DFT results

- Y₂NiAuAl₆ in P4mm, No. 99: r2SCAN E_hull 31 meV per atom, atomisation energy per atom 4.40 eV per atom, D(E_F) 0.36 per eV per atom, bare Sommerfeld coefficient 8.4 mJ/(mol K²), mass density 5.32 g cm⁻³, DFT+SOC formation energy -0.627 eV per atom